Simulation summary

MS-B86bl predicts that MgZn₃S₃Te (space group No. 156) has an electron effective mass of 0.20 m_e. r²SCAN gives Zn₂MnN₃ (zinc manganese nitride) (space group No. 36) a gap slope with pressure of -2.6 meV/GPa, a computed gap slope with log volume of 0.46 eV, a computed least direct gap slope with log volume of 0.33 eV, a log moment slope with log volume of 0.59 and a hydrostatic bulk modulus of 173 GPa. r²SCAN+rVV10 gives CaSb2Te4 (space group P-1) a computed band gap of 0.3 eV. r²SCAN predicts that SnNbS2 (space group P63/mmc) (remark: without LO-TO splitting) has a highest zone-center phonon of 418 cm-1. r²SCAN predicts that FeCo7Rh2 (space group P-1) has a resistivity times mean free path along worst axis of 10.8 ×10⁻¹⁶ Ω m² and a spin polarisation of current of 57 %. r²SCAN gives YZn5 (space group P63/mmc) a computed band gap of 0.0 eV. r²SCAN predicts that the (0001) surface of GeSe (space group P63mc) has a surface energy of 0.0 J/m2. HSE06 + spin-orbit coupling gives GaSb/Zn₀.₃₁₂₅Cd₀.₆₈₇₅Se₀.₉₃₇₅Te₀.₀₆₂₅ on a (110) InAs substrate a hole barrier from the first layer into the second of 1.39 eV, a computed first layer's gap of 0.619 eV and a computed second layer's gap of 1.37 eV. GGA-PBEsol predicts that HfNiPb intermetallic (space group No. 62) has a density of states within about 0.4 eV of the Fermi level of 0.583 states/eV per atom. r²SCAN predicts that EuPt4B (space group P6/mmm) (remark: metallic, and in good metals electrons carry most of the heat) has a Debye temperature of 253 K and a minimum lattice thermal conductivity of 0.68 W/(m K). r²SCAN gives CrMn₂AsN (space group No. 121) a field gradient Vzz (Cr) of -3.10 ×10²¹ V/m², a field gradient's asymmetry (Cr) of 0.25, a quadrupole coupling size (Cr) of 11.3 MHz, a highest NQR line (Cr) of 5.69 MHz, a field gradient Vzz (Mn) of -8.28 ×10²¹ V/m² and a field gradient's asymmetry (Mn) of 0.25. HSE predicts that C₂₆H₂₆F₆N₈O₆Si (space group No. 2) has a computed band gap of 2.9 eV.